{"compound": "barium magnesium antimonide BaMg2Sb2", "space_group": "P-3m1, trigonal", "method": "r²SCAN+rVV10 and r²SCAN", "effective LO phonon energy ħω_LO [meV]": 22}
{"compound": "NaCoRuCl6", "space_group": "C2", "method": "r²SCAN+U", "energy separation to the next valence band of the same spin [eV]": 0.08}
{"compound": "cesium copper plutonium telluride CsCuPuTe3", "space_group": "Cmcm, orthorhombic", "method": "r²SCAN+rVV10", "absolute value of the spin moment μ_S at the Pu site (SOC included) [μB]": 4.33}
{"compound": "magnesium manganese silicide MgMnSi", "space_group": "P4/nmm, tetragonal", "method": "DFT (r2SCAN)", "modulus of rigidity (G) [GPa]": 48, "elastic modulus (E) [GPa]": 118}
{"compound": "TaTe2Cl6", "space_group": "P-1", "method": "r²SCAN+rVV10", "net magnetization [μ_B/atom]": 0.00}
{"compound": "Mg8Ni2In intermetallic", "space_group": "C2/m, monoclinic", "method": "DFT (r2SCAN)", "real part of the dielectric function at 633 nm": -19, "ε_2 at 633 nm": 20}
{"compound": "Y3PdGa3Si2", "space_group": "P-62m", "method": "DFT (r2SCAN)", "average net Bader charge per Y atom [e]": 1.59, "average net Bader charge per Pd atom [e]": -1.19, "average net Bader charge per Ga atom [e]": -0.20, "average net Bader charge per Si atom [e]": -1.49}
{"compound": "HoMnTeO6", "space_group": "C2/c", "method": "r²SCAN+U", "electron density-of-states effective mass [m0]": 14, "CB effective density of states at 300 K [per cm³]": 1.4e+21, "splitting between the lowest CB and the next like-spin CB [eV]": 0.00, "effective mass of a hole (m*_h) [m0]": 16, "m*_DOS,h [m0]": 16, "effective density of states in the valence band at 300 K [per cm³]": 1.5e+21}
{"compound": "Yb3Ge5", "space_group": "P-62m", "method": "DFT (r2SCAN)", "incompressibility [GPa]": 59}
{"compound": "Mg2AlNO2", "space_group": "Cmc2_1, orthorhombic", "method": "MS1", "volume [Å^3/atom]": 11.5}
{"compound": "Cu2HfTe3", "space_group": "C2/m", "system": "Mg on Cu's site, site 4i at 0.05 0 0.15", "method": "hybrid DFT (HSE06)", "(1+/0) level relative to the valence band maximum [eV]": 0.49, "(1+/0) level's depth below the conduction band minimum [eV]": 0.06}
{"compound": "Nowotny–Juza LiZnAs", "method": "DFT (r2SCAN)", "nearest-neighbour bond length d(Li–As) [Å]": 2.56, "nearest-neighbour bond length d(Zn–As) [Å]": 2.56}
{"compound": "nickel beryllium zinc sulfide NiBeZn2S4", "space_group": "I-42m, tetragonal", "method": "optB86b-vdW", "net magnetization [μ_B/atom]": 0.25}
{"compound": "cobalt indium zirconium sulfide CoInZrS3", "space_group": "Cmcm, orthorhombic", "method": "hybrid DFT (HSE06)", "calculated minimum direct energy gap [eV]": 1.22}
{"compound": "Ca3Fe2O7", "space_group": "Cmc21", "method": "hybrid DFT (HSE06)", "calculated VBM–CBM gap [eV]": 0.00}
{"compound": "Y4N2SeS2", "space_group": "C2/m, monoclinic", "method": "DFT (r2SCAN)", "volume [Å^3/atom]": 21.9}
{"compound": "Ni3Se2(10-11) on top of WSe2(0001)", "method": "r²SCAN+rVV10", "shortest distance across the interface [Å]": 3.19, "potential step due to the interface dipole [eV]": 0.07}
{"compound": "gadolinium scandium bromide GdScBr6", "space_group": "C2, monoclinic", "method": "r²SCAN+rVV10", "calculated VBM–CBM gap [eV]": 3.27}
{"compound": "niobium platinum carbide Nb4PtC2", "space_group": "Cmcm, orthorhombic", "method": "DFT (r2SCAN)", "principal component of the electric field gradient at the carbon site [×10²¹ V/m²]": -0.25}
{"compound": "CrFeCo14", "space_group": "P4/mmm", "method": "DFT (r2SCAN)", "⟨V_Bader⟩(Cr) [Å3]": 10.0, "⟨V_Bader⟩(Fe) [Å3]": 10.5, "⟨V_Bader⟩(Co) [Å3]": 11.1}
{"compound": "potassium lead hafnium telluride K2PbHfTe4", "space_group": "P2/m, monoclinic", "method": "r²SCAN shifted to the HSE06 gap+SOC", "calculated onset–gap separation (E_onset − E_gap) [eV]": 0.36, "photon energy at which the direct absorption coefficient reaches 10 μm⁻¹ [eV]": 1.91, "limiting efficiency of a 0.5-micrometre-thick solar cell based on the direct absorption spectrum [%]": 19.1}
{"compound": "BaGeP2", "space_group": "C2/c, monoclinic", "method": "r²SCAN+rVV10", "⟨V_Bader⟩(Ba) [Å3]": 27.2, "⟨V_Bader⟩(Ge) [Å3]": 16.2, "⟨V_Bader⟩(P) [Å3]": 29.7}
{"compound": "PtAg3", "space_group": "Pm-3m", "system": "Cu substituting for Ag, 1 in 24", "method": "DFT-PBEsol", "substitution energy E_sub [eV]": 0.11}
{"compound": "MnPtNi4 intermetallic", "space_group": "Cmmm, orthorhombic", "method": "DFT-PBEsol", "remark": "without LO-TO splitting", "maximum zone-center phonon frequency (no LO-TO splitting) [1/cm]": 269}